| crystal | space group | functional | mixing energy relative to MgS and CdS in the F-43m structure [meV atom⁻¹] |
|---|---|---|---|
| MgCd3S4 | P-43m, #215 | PET-MAD-S 1.6 (machine-learned potential) | -1.142 |